Simulation summary

Bi2Te1.133Se1.867 in R-3m, random mixed crystal | hybrid DFT (HSE06) | energy gap to the conduction band edge at the zone-boundary point k = (0, 0, 1.5): 1.02 eV
R3m Sb2TeSe2(0001) on I4/mmm Ba2SnO4(001) | r²SCAN+rVV10 | separation work: 0.34 J m-2 | closest atomic contact across the interface: 3.13 angstrom